Computed values

* InSbTe<sub>2</sub> (space group R3m, No. 160): r2SCAN+rVV10 bulk modulus 26 GPa
* TiRu<sub>4</sub>In (space group F-43m, No. 216): PBEsol bulk modulus 230 GPa
* Sr<sub>2</sub>ThLi<sub>2</sub>Te<sub>5</sub> (space group C2/m, No. 12): PBEsol bulk modulus 35 GPa
* Ag<sub>2</sub>GeTeS<sub>2</sub> (space group Imm2, No. 44): r2SCAN bulk modulus 52 GPa